| Crystal | Space group | Method | Diffusion Monte Carlo correction to the cohesive energy [eV per atom] |
|---|---|---|---|
| pseudowollastonite-type strontium metasilicate | - | diffusion Monte Carlo on cohesion (with LDA's fixed nodes, against r2SCAN) | 0.01 |
| Y3ScO6 | R3 | diffusion Monte Carlo on cohesion (with LDA's fixed nodes, against r2SCAN) | 0.06 |
| antimony thiophosphate | P-1 | diffusion Monte Carlo on cohesion (with LDA's fixed nodes, against r2SCAN+rVV10) | -0.20 |